formula, symmetry, method, result
hexagonal HfBr3, P6_3/mcm, r²SCAN+rVV10, energy above hull (E_hull) 8 meV atom⁻¹; DOS at E_F 0.24 per eV per atom; band value of the electronic specific heat coefficient 2.24 mJ/(mol K²); mass per unit volume 5.82 g/cm3; heat of formation with spin-orbit effects included -1.480 eV/atom
tetragonal Y5InTe4, I4/m, r²SCAN+rVV10, energy above hull (E_hull) 0.0 meV atom⁻¹; cohesive energy (E_coh) 4.85 eV/atom; DOS at E_F 0.37 per eV per atom; band value of the electronic specific heat coefficient 8.6 mJ/(mol K²); mass per unit volume 6.07 g/cm3; heat of formation with spin-orbit effects included -1.404 eV/atom
filled skutterudite YOs4P12, -, r2SCAN, energy above hull (E_hull) 48 meV atom⁻¹; cohesive energy (E_coh) 5.20 eV/atom; DOS at E_F 0.26 per eV per atom; band value of the electronic specific heat coefficient 10.5 mJ/(mol K²); mass per unit volume 7.69 g/cm3; heat of formation with spin-orbit effects included -0.648 eV/atom
SrCaPdAu, Amm2, r2SCAN, energy above hull (E_hull) 13 meV atom⁻¹; cohesive energy (E_coh) 3.60 eV/atom; DOS at E_F 0.40 per eV per atom; band value of the electronic specific heat coefficient 3.80 mJ/(mol K²); mass per unit volume 6.80 g/cm3; heat of formation with spin-orbit effects included -0.745 eV/atom
monoclinic CaLaY2S4, P2/m, r2SCAN, energy above hull (E_hull) 24 meV atom⁻¹; cohesive energy (E_coh) 5.59 eV/atom; DOS at E_F 0.41 per eV per atom; band value of the electronic specific heat coefficient 7.68 mJ/(mol K²); mass per unit volume 4.45 g/cm3
hexagonal BaCuAu, P-6m2, r2SCAN, energy above hull (E_hull) 58 meV atom⁻¹; cohesive energy (E_coh) 3.59 eV/atom; DOS at E_F 0.34 per eV per atom; band value of the electronic specific heat coefficient 2.43 mJ/(mol K²); mass per unit volume 8.32 g/cm3; heat of formation with spin-orbit effects included -0.468 eV/atom
monoclinic Ca4RhZn, C2/c, r2SCAN, energy above hull (E_hull) 24 meV atom⁻¹; cohesive energy (E_coh) 2.81 eV/atom; DOS at E_F 0.58 per eV per atom; band value of the electronic specific heat coefficient 8.16 mJ/(mol K²); mass per unit volume 3.12 g/cm3
cubic LaScGaAl, F-43m, r2SCAN, energy above hull (E_hull) 134 meV atom⁻¹; cohesive energy (E_coh) 4.06 eV/atom; DOS at E_F 0.41 per eV per atom; band value of the electronic specific heat coefficient 3.84 mJ/(mol K²); mass per unit volume 5.04 g/cm3